When AuNbTi2C (space group No. 123) is calculated with DFT-r2SCAN, the cell volume is 74.60 Å³ and the number of atoms in the cell is 5. When AlCo2Ge2 (space group No. 164) is calculated with DFT-r2SCAN, the cell volume (5 atoms) is 66.17 Å³ and the volume per atom is 13.23 Å³. We ran DFT-PBEsol on ordered Si0.5Ge0.5 (space group No. 8) and found that its cell volume (24 atoms) is 555.7 Å³. We ran DFT-r2SCAN on MoHf4S (space group No. 12) and found that its cell volume (Z = 2) is 239.8 Å³. We ran DFT-PBE on Ga4Al2P3Sb3 (space group Pmm2) and found that its cell volume (12 atoms) is 301.2 Å³. We ran optB88-vdW on Ge2SbTe2Se (space group No. 6) and found that its cell volume (Z = 2) is 371.0 Å³ and its volume per atom is 30.91 Å³. When AlScGa2O6 (space group No. 1) is calculated with DFT-PBEsol, the cell volume (Z = 2) is 215.7 Å³ and the volume per atom is 10.78 Å³. When Cd2Sn4STe5 (space group No. 156) is calculated with DFT-r2SCAN, the cell volume is 354.3 Å³ and the number of formula units Z is 1. We ran DFT-PBEsol on Co3Re2CuSi3 (space group No. 38) and found that its cell volume (Z = 2) is 213.5 Å³. When Cd2Ti2B3 (space group No. 166) is calculated with r2SCAN+rVV10, the cell volume (hexagonal axes) is 522.9 Å³ and the number of formula units Z is 6. When Ga2RhY5 (space group No. 55) is calculated with DFT-r2SCAN, the cell volume is 404.0 Å³, the number of atoms in the cell is 16 and the volume per atom is 25.25 Å³. We ran SCAN on spinel In2CdS4 and found that its cell volume (56 atoms) is 1295 Å³ and its volume per atom is 23.13 Å³. We ran r2SCAN+rVV10 on ErCs3F6 (space group No. 12) and found that its cell volume is 457.0 Å³, its number of atoms in the cell is 20 and its volume per atom is 22.85 Å³. We ran Stillinger-Weber (force field) on Zn4Hg2Se5Te (space group No. 156) and found that its cell volume (12 atoms) is 302.3 Å³ and its volume per atom is 25.19 Å³. We ran OFR2 on Al2NiCo (space group No. 123) and found that its cell volume (Z = 1) is 46.08 Å³. We ran DFT-PBEsol on Nb3AsS6 (space group P21/m) and found that its cell volume (20 atoms) is 353.9 Å³.